Calculated properties

- triclinic C18H11O7PRe2 (space group P-1, triclinic): r2SCAN+rVV10 shortest H–C distance 1.08 Å, shortest C–O distance 1.15 Å, distance between nearest carbon atoms 1.39 Å, shortest C–P distance 1.79 Å, shortest Re–C distance 1.91 Å